r²SCAN+rVV10 gives cubic PbS(100) with a hexagonal MoC(10-10) overlayer (remark: this method failed a lab check: work of separation) a work of separation of 1.18 J/m².
r2SCAN meta-GGA predicts that IrPdCuSn in F-43m (remark: elastically unstable) has an elastic constant (C11) of 144 GPa, an elastic constant (C12) of 219 GPa and an elastic constant (C44) of 91.1 GPa.
HSE06 hybrid DFT gives the complex formed by Sc replacing Hf and Sc replacing Hf in baddeleyite-type hafnium oxide (remark: the host may rearrange around Sc_Hf–Sc_Hf(+2); shallow levels aren't counted) a highest stable charge of 2 e.
r²SCAN+U gives norrishite (KLiMn2Si4O12) a mean spins with what they induce (Mn) of 4 μB.
HSE06 hybrid DFT gives the (001) surface plane of sodium hexafluoroscandate (Na3ScF6) in P21/c (d_slab = 16.2 Å) a mean distance to the nearest neighbour of 2.083 Å, a distance between the film's outermost nuclei of 16.03 Å and a shortest distance between two atoms of 1.969 Å.
r²SCAN+rVV10 predicts that Rb2AgBaCl5 in Cmc21 has a nearest neighbours (Ag–Cl) of 2.53 Å, a nearest neighbours (Ba–Cl) of 3.03 Å and a nearest neighbours (Rb–Cl) of 3.24 Å.
r²SCAN+rVV10 with HSE06 band edges gives a cubic ZrO2(110)/monoclinic SrBi2O4(100) heterostructure a valence offset (film less substrate) of -0.193 eV and a conduction offset (film less substrate) of 1.27 eV.
r2SCAN meta-GGA gives BaGa2Si2O8 in C2/c a formation energy of -2.78 eV per atom.
r2SCAN meta-GGA gives Y3RhIn2Al3 in P-62m a reflectance (450 nm) of 45 %, a reflectance (550 nm) of 47 %, a reflectance (633 nm) of 54 % and a reflectance (650 nm) of 53 %.
r²SCAN+D3(BJ) gives Hf2Pt2S3Se5 in P3m1 (-2% uniaxial strain along [1-100]) an energy relative to the unstrained cell of 3.921 meV/atom and a uniaxial stress, positive in tension of -2.735 GPa.
r2SCAN meta-GGA gives La2Rh3AuGe4 in P-4m2 a calculated band gap with spin-orbit coupling of 0.00 eV.
r2SCAN meta-GGA predicts that Ti5Mn4 in P-3m1 has a magnetisation of 0.29 T and a spin polarisation at Fermi level of -70 %.